Simulation summary

We ran r2SCAN meta-GGA on Ba2GeO4 [P21/c] and found that its mass-specific isochoric heat capacity at 298 K is 0.348 kJ/(kg K). We ran r2SCAN+rVV10 on trigonal SbI3 and found that its mass-specific isochoric heat capacity at 298 K is 0.196 kJ/(kg K). When MgS2O7 [P-1] is calculated with r2SCAN meta-GGA, the mass-specific isochoric heat capacity at 298 K is 0.774 kJ/(kg K). We ran r2SCAN meta-GGA on RuPSe [P21/c] and found that its mass-specific isochoric heat capacity at 298 K is 0.311 kJ/(kg K). We ran r2SCAN meta-GGA on ScYO3 [R-3] and found that its mass-specific isochoric heat capacity at 298 K is 0.542 kJ/(kg K). When MgMnSe2 [P-4m2] is calculated with r2SCAN+rVV10, the mass-specific isochoric heat capacity at 298 K is 0.392 kJ/(kg K). We ran r2SCAN meta-GGA on hexagonal Y2O2S [P-3m1] and found that its mass-specific isochoric heat capacity at 298 K is 0.432 kJ/(kg K). When MgSrBaSi2O7 [P21] is calculated with r2SCAN meta-GGA, the mass-specific isochoric heat capacity at 298 K is 0.505 kJ/(kg K). When Li2B6O9F2 [Cc] is calculated with r2SCAN meta-GGA, the mass-specific isochoric heat capacity at 298 K is 0.987 kJ/(kg K). When YbLiF4 [I41/a] is calculated with r2SCAN meta-GGA, the mass-specific isochoric heat capacity at 298 K is 0.489 kJ/(kg K). We ran r2SCAN meta-GGA on ordered Mg0.5Zn0.5O [P3m1] and found that its mass-specific isochoric heat capacity at 298 K is 0.624 kJ/(kg K). We ran r2SCAN meta-GGA on ZrScAgS4 [Imma] and found that its mass-specific isochoric heat capacity at 298 K is 0.427 kJ/(kg K).